Simulation summary

At the PBEsol level, TiIrCuAl in F4̄3m shows a unit cell volume of 220.1 Å³, a number of atoms in the cell of 16 and a volume per atom of 13.76 Å³.
According to PBE, BaMgMnSn₂ in P4/nmm has a unit cell volume of 557.2 Å³ and a number of atoms in the cell of 20.